[G0W0@r2SCAN (with r2SCAN's spin-orbit coupling added)] layered perovskite Ca2Nb2O7 [P21]: theoretical direct QP gap (G₀W₀+SOC) = 5.10 eV, theoretical difference between the direct and fundamental band gaps (G0W0+SOC) = 0.00 eV
[G0W0@r2SCAN (with r2SCAN's spin-orbit coupling added)] AlGeH4NO4 [Cc]: theoretical direct QP gap (G₀W₀+SOC) = 7.28 eV, theoretical difference between the direct and fundamental band gaps (G0W0+SOC) = 0.00 eV